First-principles data

Q: What does DFT (r2SCAN) give for AlGaPt₄Sc₂ (space group #164)?
A: The 11 component of the elastic stiffness tensor in Voigt notation is 230 GPa, the 12 component of the elastic stiffness tensor in Voigt notation is 157 GPa, the 13 component of the elastic stiffness tensor in Voigt notation is 119 GPa, the 33 component of the elastic stiffness tensor in Voigt notation is 233 GPa, the 44 component of the elastic stiffness tensor in Voigt notation is 50.5 GPa and the 14 component of the elastic stiffness tensor in Voigt notation is 1.7 GPa.

Task: estimate the DFT (r2SCAN) result for SrB₄S₇ (space group #31).
Answer: barrier height for polarisation switching, upper bound 156 meV atom⁻¹, polar double-well depth (upper bound) 96.9 meV atom⁻¹, upper limit of the intrinsic coercive field 61.3 MV/cm and energy of the nonpolar reference structure relative to the polar phase 96.9 meV atom⁻¹

Q: What does r2SCAN with HSE06 band edges give for a Ga contact to BeTe (001) (remark: this method failed a lab check: a barrier's change between two contacts on one III–V crystal; this method failed a lab check: a barrier's change between two nitrides or other such compounds on Si or Ge)?
A: The n-type barrier height is 1.64 eV and the p-type barrier height is 0.766 eV.

Q: What does DFT (r2SCAN) give for WSi₂(110)/Si(001) interface with Ti substituted for W (incorporated dose: 0.56x10^14 at/cm2) (remark: another sort of site lies lower; an idealized interface; this method failed its lab check)?
A: The segregation energy from bulk WSi₂ is -0.11 eV and the change in the conduction-band Schottky barrier with dopant segregation (doped − undoped) is -0.02 eV.

Task: estimate the r2SCAN+U result for Cu₃MnSe₄O₁₂ (space group #2).
Answer: formation energy from the elements -1.00 eV atom⁻¹

Q: What does DFT (r2SCAN) give for a (3 3 1) slab of BiZnPt (space group #216)?
A: The specific surface energy is 0.68 J m⁻².

Task: estimate the GFN1-xTB (tight binding) result for Si3CGe2 (space group I-4m2) (-3.6% uniaxial strain along [110]).
Answer: theoretical VBM–CBM gap 0.00 eV

Experimentally, GaTe (monoclinic, C2/m) has a Debye temperature of 158 K.
Task: estimate the r2SCAN+rVV10 result for ε-gallium telluride.
Answer: B/G 1.54, longitudinal acoustic velocity 3.01 km/s, transverse sound velocity 1.78 km/s, average speed of sound 1.97 km/s, characteristic Debye temperature Θ 188 K and κ_min 0.38 W/(m·K)

Q: What does LDA+U+SOC give for dichromium phosphide (Cr₂P) (space group #225)?
A: The density of states N(E) averaged over approximately EF ± 0.4 eV is 0.598 states/eV per atom, the largest atomic spin magnetic moment is 3.146 Bohr magnetons and the largest orbital moment magnitude on any atom is 0.007 Bohr magnetons.

Q: What does DFT (r2SCAN) give for PbSn₂Ca₃S₆ (space group #12)?
A: The formation energy from the elements is -1.49 eV atom⁻¹.

Task: estimate the DFT (r2SCAN) result for Al₃Ga₄AgLa₂ (space group #115).
Answer: reflectance at 450 nm 60 %, reflectance at 550 nm 62 %, reflectance at 633 nm 61 % and reflectance at 650 nm 61 %

Q: What does r2SCAN+rVV10 give for Ag₂Ge₃Br₈ (space group #12)?
A: The distance to the convex hull is 20 meV atom⁻¹, the atomisation energy per atom is 2.84 eV atom⁻¹ and the density is 4.94 g/cc.

Q: What does r2SCAN+rVV10 give for ScAs₂I₉ (space group #1)?
A: The net magnetization is 0.00 μ_B/atom.

Q: What does r2SCAN with HSE06 band edges give for Oᵢ in Hf₃Ba₂O₈ (space group #12) (at the allowed chemical potentials that minimize its formation energy) (remark: further charges may be stable)?
A: The defect formation energy E^f for a mid-gap Fermi level is 1.26 eV.

Q: What does DFT (r2SCAN) give for CrMg₂CaN₄ (space group #31) (T = 300 K)?
A: The median mean free path of heat-carrying phonons is 88 nm, the median vg of heat-carrying phonons is 4.0 km/s and the median relaxation time of heat-carrying phonons is 15 ps.

Q: What does r2SCAN+U+rVV10 give for Co₂TlCsCl₆ (space group #15)?
A: The AFM ordering temperature (TN) is 8.7 K, the mean-field ordering temperature is 40 K, the Curie–Weiss temperature is -42 K, the total magnon bandwidth W_mag is 6.8 meV, the maximum spin wave speed c_max is 3.6 km/s and the smallest spin wave velocity is 0.35 km/s.

Task: estimate the r2SCAN+rVV10 result for 1T-MoS2 (space group P-3m1).
Answer: Mo–S nearest-neighbor distance 2.42 Å

Q: What does DFT (r2SCAN) give for substitutional Pt on the Co site at the CoSi₂(001)/Si(001) interface (7-fold model) (incorporated dose: 1.69x10^14 at/cm2) (remark: the contact is strongly strained; an idealized interface; this method failed its lab check)?
A: The energy on the substitutional site in the interior of Si relative to the main interface site is 2.19 eV, the energy on the Co site in the first atomic layer of CoSi₂ relative to the main interface site is 0.00 eV, the energy of the impurity replacing Co in the third atomic layer of CoSi₂ with respect to the main interface site is 0.26 eV and the relative energy (Co site in bulk-like CoSi₂ vs. main interface site) is 0.43 eV.

Q: What does DFT (PBEsol) give for Ta4Pd (space group I4/m) (at 2.5 GPa)?
A: The volume is 16.9 Å^3/atom.

Q: What does DFT (r2SCAN) give for OsPr₃ (space group #62)?
A: The mean Bader charge on praseodymium atoms is 0.80 e and the mean Bader charge on osmium atoms is -2.41 e.

Task: estimate the hybrid DFT (HSE06) result for Cd₅ZnNi₄Pd₂ (space group #139).
Answer: density of states N(E) averaged over approximately EF ± 0.4 eV 0.279 states/eV per atom

Q: What does hybrid DFT (HSE06) give for MnCl3 (space group P-1)?
A: The largest unsigned sphere-projected magnetic moment among manganese sites is 3.70 Bohr magnetons.

Task: estimate the DFT (r2SCAN) result for a V₂AlC contact to CdZnTe₂ (001).
Answer: specific interface energy γi 0.73 J m⁻²

Q: What does r2SCAN with spin–orbit coupling give for Rh₂Ba₆PBr₃ (space group #12)?
A: The valence-band spin splitting is 0.00 meV, the spin-splitting parameter α of the valence band is 0.00 eV Å, the conduction-band spin splitting is 0.00 meV and the spin-splitting coefficient αCB is 0.00 eV Å.